Compound & Symmetry & Method & Remark & Result \\
\hline
MoNi₂Ru & P4/mmm & BLYP & - & unit cell volume 53.56 Å³; number of formula units Z 1 \\
RbHoO2 & R-3m & PBE & - & unit cell volume (hexagonal axes) 207.2 Å³; number of formula units Z 3 \\
SiSn & P6₃mc & PBEsol & - & unit cell volume (4 atoms) 107.7 Å³ \\
Cs₂GeF₆ & P6₃mc & PBE & - & unit cell volume 370.6 Å³; number of formula units Z 2 \\
Li5GaS4 & P21/m & r2SCANh & - & unit cell volume 335.0 Å³; number of formula units Z 2 \\
Li₆O₂(O₂) & C2/m & r2SCAN & - & unit cell volume 176.2 Å³; number of atoms in the cell 20 \\
KH₄Cl₅ & I4₁/a & r2SCAN & - & unit cell volume 982.0 Å³; number of formula units Z 4 \\
La₃NdSi₄O₅N₆ & P2₁3 & PBEsol & - & unit cell volume (Z = 4) 1066 Å³ \\
In₂GeP₂ & R3m & r2SCAN & - & unit cell volume (hexagonal axes, 30 atoms) 757.2 Å³ \\
In₃GaAs₂Sb₂ & Pmm2 & r2SCAN & - & unit cell volume 241.7 Å³; number of formula units Z 1; volume per atom 30.21 Å³ \\
SiAsS & Pnma & r2SCAN & - & unit cell volume (Z = 8) 554.4 Å³ \\
PdAg & Pmma & vdW-DF-C09 & - & unit cell volume 62.67 Å³; number of formula units Z 2 \\
LuSeF & Cmcm & PBEsol & - & unit cell volume 241.7 Å³; number of formula units Z 4 \\
GeSiSe4 & I-4 & HSE06 & - & unit cell volume 330.8 Å³; number of atoms in the cell 12 \\
GaVC₂ & P3m1 & PBEsol & doubtful & unit cell volume (8 atoms) 94.32 Å³ \\
Sc₂CoSb₄ & P4̄m2 & PBE & - & unit cell volume 160.4 Å³; number of formula units Z 1 \\